First-principles data

HSE06 gives the (11-20) surface of BaOsF6 [R-3] (11.2 Å film) a surface IP of 6.65 eV.
r2SCAN predicts that ScBS$_{3}$ [R$\bar{3}$] has a theoretical density of 2.48 g/cm3, a ΔE vs. competing phases of 127 meV atom⁻¹ and a cohesive energy per atom of 5.04 eV atom⁻¹.